Calculated properties

Q: What does r2SCANh give for trigonal CsRbMgCrH6 in P3m1, no. 156?
A: The conventional cell volume is 167.1 Å³, the number of formula units Z is 1 and the volume per atom is 16.71 Å³.

Task: estimate the r2SCAN+U result for orthorhombic AgTaWO6 in Ima2, no. 46.
Answer: unit cell volume 556.2 Å³ and number of atoms in the cell 36

Q: What does r2SCAN give for orthorhombic AgZrNS in Pmn21, no. 31?
A: The volume of the conventional unit cell is 140.3 Å³, the number of atoms in the cell is 8 and the volume per atom is 17.54 Å³.

Task: estimate the vdW-DF3-opt2 result for trigonal Sn2HfS2Se4 in P3m1, no. 156.
Answer: cell volume (9 atoms) 223.3 Å³

Q: What does r2SCAN give for KMnSbI6 in P312?
A: The unit cell volume (9 atoms) is 390.4 Å³.

Q: What does PBEsol give for alpha-magnesium bismuthide in P-3m1, no. 164?
A: The unit cell volume (Z = 1) is 137.6 Å³ and the volume per atom is 27.52 Å³.

Q: What does PBEsol give for trigonal Y2HfN3 in P-3m1, no. 164?
A: The unit cell volume is 78.83 Å³ and the number of formula units Z is 1.

Task: estimate the PW91 result for tetragonal InSc2N3 in I4/mmm, no. 139.
Answer: unit-cell volume (Z = 2) 145.8 Å³ and volume per atom 12.15 Å³

Q: What does PET-OMAD-S (machine-learned potential) give for orthorhombic ordered LaAl1.5In0.5 in Pmm2, no. 25?
A: The cell volume V is 145.3 Å³ and the number of atoms in the cell is 6.

Q: What does LDA give for orthorhombic CsH2P in Amm2, no. 38?
A: The volume of the unit cell (Z = 2) is 157.7 Å³.

Task: estimate the r2SCAN+rVV10 result for cubic K3AlF6 (potassium hexafluoroaluminate) in Fm-3m, no. 225.
Answer: unit-cell volume (Z = 4) 611.2 Å³

Task: estimate the r2SCAN+rVV10 result for trigonal Mn2Ga2S5 in P-3m1, no. 164.
Answer: unit cell volume (Z = 1) 177.6 Å³ and volume per atom 19.73 Å³

Task: estimate the r2SCAN result for tetragonal MnRuSn4 in I422, no. 97.
Answer: conventional cell volume (Z = 2) 239.6 Å³

Q: What does EAM (force field) give for cubic W6PtAl in Pm-3, no. 200?
A: The conventional cell volume (8 atoms) is 133.7 Å³ and the volume per atom is 16.71 Å³.

Task: estimate the r2SCAN result for monoclinic NaUP3O11 in P21/c, no. 14.
Answer: volume of the unit cell (Z = 4) 897.9 Å³ and volume per atom 14.03 Å³

Task: estimate the PET-OMAD-S (machine-learned potential) result for rhombohedral Cd3BeS3Se in R3m, no. 160.
Answer: conventional cell volume (hexagonal axes, Z = 3) 536.8 Å³ and volume per atom 22.37 Å³

Task: estimate the PBEsol result for tetragonal MnNi3 in I4/mmm, no. 139.
Answer: volume of the conventional unit cell 171.9 Å³, number of formula units Z 4 and volume per atom 10.75 Å³

Q: What does HSE06+D3 give for C16H10HgN4S4 in C2?
A: The cell volume is 903.1 Å³ and the number of formula units Z is 2.

Task: estimate the revTPSS result for hexagonal TaN (tantalum nitride) in P-62m, no. 189.
Answer: cell volume 67.92 Å³ and number of atoms in the cell 6

Q: What does PET-OMAD-S (machine-learned potential) give for hexagonal YPtP in P-6m2, no. 187?
A: The cell volume is 55.66 Å³, the number of formula units Z is 1 and the volume per atom is 18.55 Å³.

Task: estimate the PET-MAD-S 1.6 (machine-learned potential) result for orthorhombic Hf4Ag3PdCu4 in Amm2, no. 38.
Answer: cell volume V (Z = 2) 397.2 Å³

Task: estimate the EAM (force field) result for tetragonal TiTa4W5 in P4/mmm, no. 123.
Answer: conventional cell volume 167.5 Å³ and number of formula units Z 1

Q: What does r2SCAN give for tetragonal Ba2InO4 in I4/mmm, no. 139?
A: The conventional cell volume (14 atoms) is 236.6 Å³ and the volume per atom is 16.90 Å³.

Q: What does PET-MAD-S 1.6+D3(BJ) (machine-learned potential) give for SrYAgSSe2 in Cmcm?
A: The unit cell volume is 579.4 Å³, the number of atoms in the cell is 24 and the volume per atom is 24.14 Å³.